Calculated properties

Crystal	Space group	Theory	Result
TiCu3	Pmmn	PET-MAD-S 1.6 (machine-learned potential)	unit-cell volume 100.7 Å³; number of atoms in the cell 8; volume per atom 12.58 Å³
Al24SnGe4TcO48	#8	r2SCAN	unit-cell volume (Z = 2) 1579 Å³
KS	#189	SCAN	volume of the conventional unit cell 358.9 Å³; number of atoms in the cell 12
Si3Ge5	#215	PBE	volume of the unit cell 180.2 Å³; number of atoms in the cell 8